According to r²SCAN+rVV10, Rb₂Pt₂Cd intermetallic [R-3m] has a volume of the unit cell (hexagonal axes) of 591.8 Å³, a number of formula units Z of 3 and a volume per atom of 39.45 Å³.
According to PBEsol, In2Al3BN6 [Cm] has a unit cell volume (24 atoms) of 265.5 Å³.
At the PBEsol level, the scandium iron germanide ScFeGe [P-62m] shows a unit cell volume (9 atoms) of 137.3 Å³.
According to r²SCAN, YHf₁₅Ti₁₆Al₁₆ intermetallic [P-3m1] has a cell volume V of 878.9 Å³, a number of formula units Z of 1 and a volume per atom of 18.31 Å³.
At the r²SCAN+rVV10 level, La₇SbO₁₂ [R-3] shows a volume of the unit cell (hexagonal axes) of 1076 Å³ and a number of atoms in the cell of 60.
According to r²SCAN, the indium gallium aluminum arsenide InGa₂AlAs₄ [Cm] has a unit cell volume of 386.5 Å³ and a number of formula units Z of 2.
At the r²SCAN+rVV10 level, the zinc indium tin oxide ZnIn₂SnO₆ [R3] shows a volume of the conventional unit cell (hexagonal axes, Z = 3) of 357.9 Å³.
According to PBE, rock-salt PbTe [Fm-3m] has a cell volume of 283.1 Å³ and a number of atoms in the cell of 8.
At the r²SCAN+U+rVV10 level, Bi₂CoO₃(SO₄) [Pbcm] shows a unit cell volume of 597.5 Å³ and a number of atoms in the cell of 44.
At the PBEsol level, HgCd₂ intermetallic [I4/mmm] shows a unit-cell volume of 130.4 Å³ and a number of formula units Z of 2.
At the PBEsol level, Sc3CrN [P-1] shows a cell volume V (Z = 4) of 330.8 Å³ and a volume per atom of 16.54 Å³.
At the r²SCAN+D3(BJ)-ATM+SOC level, SrGaScS4 [P4/nbm] shows a volume of the conventional unit cell (14 atoms) of 341.9 Å³.